We ran r2SCAN+rVV10 on triclinic C<sub>28</sub>H<sub>32</sub>O<sub>4</sub>S<sub>2</sub> in #2 and found that its C<sub>44</sub> is 7.4 GPa, its C<sub>55</sub> is 9.3 GPa, its C<sub>66</sub> is 9.5 GPa, its C<sub>14</sub> is -0.3 GPa, its C<sub>15</sub> is 2.4 GPa and its C<sub>16</sub> is -1.0 GPa.
When Cd2Sn4Zn2O7N in P1 (far pair) is calculated with rVV10 (remark: doubtful: the reference from which the result counts may be unsound), the energy change ΔE on forming the pair from isolated defects is 0.104 eV.
We ran DFT (r2SCAN) on tetragonal Ta<sub>2</sub>MnFe<sub>5</sub>B<sub>2</sub> (tantalum manganese iron boride) in #127 and found that its absolute value of the spin moment μ<sub>S</sub> at the Mn site (SOC included) is 2.73 μB.
When cubic intermetallic MnFe<sub>7</sub> in #229 is calculated with DFT (r2SCAN), the net spin moment is 2.78 μB/atom.
We ran r2SCAN+U on monoclinic CoV<sub>2</sub>O<sub>6</sub> and found that its electron density-of-states effective mass is 12 mₑ, its electron effective density of states (Nc) at 300 K is 1.1e+21 cm^-3, its energy distance to the next-lowest conduction band with the same spin orientation is 0.00 eV, its m<sub>h</sub>* is 14 mₑ, its density of states effective mass of holes is 15 mₑ and its effective valence band density of states (300 K) is 1.5e+21 cm^-3.
We ran DFT (r2SCAN) on HgAs2 in P41212 and found that its net spin moment is 0.00 μB/atom.
When orthorhombic intermetallic HfPtZn in #63 is calculated with DFT (r2SCAN), the E<sub>form</sub> is -0.91 eV/atom.
When Zn substituting for Ni (Zn<sub>Ni</sub>) (site 2 of 2) in tetragonal intermetallic TiNi<sub>4</sub>Al<sub>5</sub> in #123 (site fraction 1/16) is calculated with DFT (r2SCAN), the electronic DOS in a window of about ±0.4 eV centered on the Fermi energy is 0.455 states/eV per atom.
We ran DFT (r2SCAN) on tetragonal Hg<sub>2</sub>OTe in #122 and found that its lowest zone-center optical phonon frequency (negative if imaginary) is 14.56 cm⁻¹.
When tetragonal intermetallic YSc<sub>2</sub>Rh<sub>3</sub> in #123 is calculated with DFT (r2SCAN), the ρλ figure of merit along the worst transport axis is 17.6 ×10⁻¹⁶ Ω m².
When orthorhombic intermetallic Mn<sub>3</sub>Fe in #71 is calculated with DFT (r2SCAN), the calculated density is 7.28 g/cm^3, the signed distance to the hull of all other phases (positive above) is 47 meV per atom, the cohesive energy is 3.54 eV/atom and the DOS at E<sub>F</sub> is 0.75 per eV per atom.
When orthorhombic Cu<sub>2</sub>NiS<sub>4</sub> (copper nickel sulfide) in #74 is calculated with DFT (r2SCAN), the real part ε<sub>1</sub> of the complex permittivity for 633 nm light is -3.2 and the Im(ε) at 633 nm is 14.
When rhombohedral Sr<sub>3</sub>Ni<sub>2</sub>O<sub>6</sub> (strontium nickel oxide) in #167 is calculated with r2SCAN+U, the calculated density is 5.65 g/cm^3 and the signed distance to the hull of all other phases (positive above) is -8 meV per atom.
When Ti2NiAs in P21/m is calculated with DFT (r2SCAN), the C<sub>44</sub> is 114 GPa, the C<sub>55</sub> is 75.3 GPa, the C<sub>66</sub> is 98.0 GPa, the C<sub>15</sub> is -15.7 GPa, the C<sub>25</sub> is 4.7 GPa and the C<sub>35</sub> is -15.5 GPa.
When Y6Te3Se2S in C2/m is calculated with r2SCAN+rVV10, the 400–700 nm absorption cross section per volume of a sphere in water in the small-particle limit is 29 μm²/μm³ and the 700–1350 nm absorption cross section per volume of a sphere in water in the small-particle limit is 7.2 μm²/μm³.
We ran DFT (r2SCAN) on hexagonal intermetallic Y<sub>3</sub>AuAl<sub>3</sub>Sn<sub>2</sub> in #189 and found that its R(450 nm) is 52 %, its R(550 nm) is 53 %, its R(633 nm) is 52 % and its R(650 nm) is 52 %.
When tetragonal CsKSe (cesium potassium selenide) in #129 is calculated with DFT-PBEsol, the elastic Debye temperature θ<sub>D</sub> is 137.1 K.
We ran r2SCAN+rVV10 shifted to the HSE06 gap on orthorhombic Ba<sub>2</sub>Se<sub>3</sub> (barium selenide) in #36 and found that its refractive index extrapolated to infinite wavelength is 2.67, its ε<sub>∞</sub> is 7.14, its index of refraction at 589 nm is 3.52, its long-wavelength birefringence is 1.055, its Δn at 589 nm is 2.637 and its direct-transition absorption onset at α = 1 × 10⁴ cm⁻¹ is 2.21 eV.
We ran DFT (r2SCAN) on monoclinic Ca<sub>4</sub>HoO(BO<sub>3</sub>)<sub>3</sub> in #8 and found that its C<sub>44</sub> is 27.8 GPa, its C<sub>55</sub> is 47.4 GPa, its C<sub>66</sub> is 56.8 GPa, its C<sub>15</sub> is 6.3 GPa, its C<sub>25</sub> is 1.2 GPa and its C<sub>35</sub> is 4.4 GPa.
When monoclinic Cs<sub>2</sub>NaMnF<sub>6</sub> (cesium sodium manganese fluoride) in #12 is calculated with r2SCAN+U, the electron density-of-states effective mass is 11 mₑ, the electron effective density of states (Nc) at 300 K is 9.7e+20 cm^-3, the energy distance to the next-lowest conduction band with the same spin orientation is 0.14 eV, the E<sub>CBM</sub>(opposite spin) − E<sub>CBM</sub> is 2.09 eV, the density of states effective mass of holes is 16 mₑ and the effective valence band density of states (300 K) is 1.6e+21 cm^-3.
We ran r2SCAN+rVV10 on the tetragonal NbIr(101)/orthorhombic Si<sub>2</sub>N<sub>2</sub>O(010) interface and found that its minimum interfacial distance is 2.01 Å and its interfacial dipole is -0.81 eV.
We ran r2SCAN+U, scaled to measurement on SrBeF4 in I41/a and found that its Mn²⁺ emission energy (r2SCAN+U) is 2.51 eV.
We ran PET-MAD-S 1.6 (machine-learned potential) on Pb8S3Se4Te in R3m and found that its compression modulus is 49 GPa.
We ran PBEsol+DMFT at 600 K with a fixed double counting on rhombohedral intermetallic Mn<sub>2</sub>Pd<sub>3</sub>CuIn<sub>2</sub> in #160 and found that its relative DMFT spectral weight of the magnetic ions at the poorer gap edge (taken as 0 for no gap or a gap set by a wide band) is 0.00 % and its mean long-time local moment on manganese in dynamical mean-field theory is 3.94 μB.
We ran r2SCAN+rVV10 with HSE06 band edges on a hexagonal NbN(10-10) contact to cubic InSb(100) (remark: this method failed a lab check: a barrier's change between two metals on one substrate) and found that its electron barrier height is -0.219 eV and its hole barrier height is 0.308 eV.
We ran r2SCAN+U on triclinic KV<sub>4</sub>(P<sub>4</sub>O<sub>13</sub>)(PO<sub>4</sub>)(P<sub>2</sub>O<sub>7</sub>) in #2 and found that its effective hole mass m<sub>h</sub> parallel to [111] is 15 mₑ.
We ran DFT (r2SCAN) on monoclinic intermetallic Sr<sub>2</sub>Mg<sub>6</sub>Al in #12 and found that its electric field gradient V<sub>zz</sub> at Sr is -1.34 ×10²¹ V/m², its EFG asymmetry (Sr) is 0.50, its Sr quadrupolar coupling constant C<sub>Q</sub> (absolute value) is 9.88 MHz, its highest NQR transition frequency for Sr is 1.61 MHz, its electric field gradient V<sub>zz</sub> at Al is -1.57 ×10²¹ V/m² and its EFG asymmetry (Al) is 0.22.
When P21/m Ta2Se3(10-1) on Fm-3m Rb2Te(110) is calculated with r2SCAN+rVV10 with HSE06 band edges (remark: this method failed a lab check: a barrier's change between two metals on one substrate), the electron barrier height is 1.53 eV and the hole barrier height is 0.988 eV.
When tetragonal BaAl<sub>4</sub>As<sub>2</sub>O<sub>12</sub> in #87 is calculated with DFT (r2SCAN), the averaged LO-phonon energy E<sub>LO</sub> is 72 meV.
We ran r2SCAN+U and HSE06 on triclinic Bi<sub>6</sub>FeNb<sub>3</sub>O<sub>18</sub> (bismuth iron niobium oxide) in #1 (remark: signs depend on the cell's orientation) and found that its piezoelectric charge constant (d<sub>21</sub>) is -16.5 pC/N, its piezoelectric charge constant (d<sub>22</sub>) is -29.1 pC/N, its piezoelectric charge constant (d<sub>23</sub>) is 4.5 pC/N, its piezoelectric charge constant (d<sub>24</sub>) is -14.8 pC/N, its piezoelectric charge constant (d<sub>25</sub>) is -4.2 pC/N and its piezoelectric charge constant (d<sub>26</sub>) is 0.8 pC/N.
When tetragonal intermetallic LaIn<sub>2</sub>Al in #123 is calculated with DFT-PBEsol, the lowest zone-center optical phonon frequency (negative if imaginary) is 76.44 cm⁻¹.
When the tetragonal TaP(001)/cubic LaSn<sub>3</sub>(100) interface is calculated with r2SCAN+rVV10, the ΔΦ (TaP relative to LaSn<sub>3</sub>) is 1.11 eV.